In4GaN5 (space group R-3m, rhombohedral)
functional: HSE06
unit-cell volume (hexagonal axes, 30 atoms): 355.4 Å³

GaBN2 (space group P3m1)
functional: PET-OMAD-S (machine-learned potential)
unit-cell volume (Z = 1): 34.33 Å³